Calculated properties

| compound | method | result |
|---|---|---|
| Pm-3m YPd3(111) on P63/mmc Ti2AlN(0001) | r2SCAN+rVV10 | work of separation 4.35 J/m²; shortest distance across 2.71 Å; contact potential -0.75 eV |
| cubic CdTe(110) grown on cubic ZrO2(111), fit 2 | r2SCAN+rVV10 | work of separation 0.398 J/m²; shortest distance across 2.30 Å; interface dipole 0.214 eV |